Computed values

| crystal | space group | experiment | method | result |
|---|---|---|---|---|
| RbScPuBr6 | P-31c | - | r2SCAN+rVV10 shifted to the HSE06 gap | refractive index at long wavelengths 2.22; electronic permittivity 4.95; refractive index at 589 nm 1.80; birefringence at long wavelengths 0.967; birefringence at 589 nm 0.386; onset of direct absorption at 1 per μm 0.84 eV |
| C₈H₆Br₂HgN₄ | P2₁/c, No. 14 | - | r2SCAN+rVV10 shifted to the HSE06 gap | refractive index at long wavelengths 1.92; electronic permittivity 3.69; refractive index at 589 nm 1.99; birefringence at long wavelengths 0.279; birefringence at 589 nm 0.337; Abbe number 16 |
| C10H11Cl2NO2 | Pc | - | r2SCAN+rVV10 shifted to the HSE06 gap | refractive index at long wavelengths 1.77; electronic permittivity 3.12; refractive index at 589 nm 1.81; birefringence at long wavelengths 0.198; birefringence at 589 nm 0.225; Abbe number 22 |
| Ba₄HfS₆ | R3̄c, No. 167 | - | r2SCAN+rVV10 shifted to the HSE06 gap | refractive index at long wavelengths 2.32; electronic permittivity 5.37; refractive index at 589 nm 2.46; birefringence at long wavelengths 0.030; birefringence at 589 nm 0.034; Abbe number 11 |
| C₁₂H₉FN₂O | Cc, No. 9 | - | r2SCAN+rVV10 shifted to the HSE06 gap | refractive index at long wavelengths 1.78; electronic permittivity 3.18; refractive index at 589 nm 1.84; birefringence at long wavelengths 0.343; birefringence at 589 nm 0.400; Abbe number 18 |
| C₆H₁₂O₆ | P2₁, No. 4 | - | r2SCAN+rVV10 shifted to the HSE06 gap | refractive index at long wavelengths 1.59; electronic permittivity 2.52; refractive index at 589 nm 1.60; birefringence at long wavelengths 0.020; birefringence at 589 nm 0.021; Abbe number 82 |
| LaYCrN₄ | P2₁/m, No. 11 | - | r2SCAN shifted to the HSE06 gap | refractive index at long wavelengths 2.69; electronic permittivity 7.23; refractive index at 589 nm 2.91; birefringence at long wavelengths 0.125; birefringence at 589 nm 0.166; onset of direct absorption at 1 per μm 2.83 eV |
| Ba3B10O17Br2 | C2/c | - | r2SCAN shifted to the HSE06 gap | refractive index at long wavelengths 1.68; electronic permittivity 2.82; refractive index at 589 nm 1.70; birefringence at long wavelengths 0.031; birefringence at 589 nm 0.031; Abbe number 54 |
| Cs₃Ca₂Br₃Cl₄ | Immm, No. 71 | - | r2SCAN+rVV10 shifted to the HSE06 gap | refractive index at long wavelengths 1.66; electronic permittivity 2.77; refractive index at 589 nm 1.69; birefringence at long wavelengths 0.011; birefringence at 589 nm 0.012; Abbe number 41 |
| Bi₆MoO₁₂ | R3̄, No. 148 | - | r2SCAN shifted to the HSE06 gap | refractive index at long wavelengths 2.51; electronic permittivity 6.30; refractive index at 589 nm 2.70; birefringence at long wavelengths 0.055; birefringence at 589 nm 0.110; Abbe number 8.9 |
| Li₃Y₂BiSe₆ | C2/m, No. 12 | - | r2SCAN shifted to the HSE06 gap | refractive index at long wavelengths 2.69; electronic permittivity 7.23; refractive index at 589 nm 2.93; birefringence at long wavelengths 0.106; birefringence at 589 nm 0.142; Abbe number 9.0 |
| Sr₂HfSe₄ | Pbam, No. 55 | - | r2SCAN+rVV10 shifted to the HSE06 gap | refractive index at long wavelengths 2.52; electronic permittivity 6.35; refractive index at 589 nm 2.79; birefringence at long wavelengths 0.125; birefringence at 589 nm 0.322; onset of direct absorption at 1 per μm 2.26 eV |
| yttrium aluminium monoclinic (YAM) | - | Y4Al2O9 (phase not stated): refractive index = 1.76 (sputtered film, visible range) | r2SCAN shifted to the HSE06 gap | refractive index at long wavelengths 1.81; electronic permittivity 3.27; refractive index at 589 nm 1.83; birefringence at long wavelengths 0.020; birefringence at 589 nm 0.021; Abbe number 50 |
| C₆H₄CoN₄O₂ | P2₁2₁2₁, No. 19 | - | r2SCAN+rVV10 shifted to the HSE06 gap | refractive index at long wavelengths 1.79; electronic permittivity 3.19; refractive index at 589 nm 1.83; birefringence at long wavelengths 0.371; birefringence at 589 nm 0.400; Abbe number 27 |
| KAcCoO4 | P21/m | - | r2SCAN+U shifted to the HSE06 gap | refractive index at long wavelengths 1.82; electronic permittivity 3.31; refractive index at 589 nm 1.89; birefringence at long wavelengths 0.103; birefringence at 589 nm 0.129; Abbe number 13 |
| K₂NaGaP₂ | Ibam, No. 72 | - | r2SCAN+rVV10 shifted to the HSE06 gap | refractive index at long wavelengths 2.50; electronic permittivity 6.25; refractive index at 589 nm 2.83; birefringence at long wavelengths 0.146; birefringence at 589 nm 0.168; onset of direct absorption at 1 per μm 2.39 eV |